GGA-PBEsol predicts that ordered ZnSe0.125Te0.875 (space group P3m1) has a hole effective mass mh* harmonically averaged over directions of 0.225 m_e.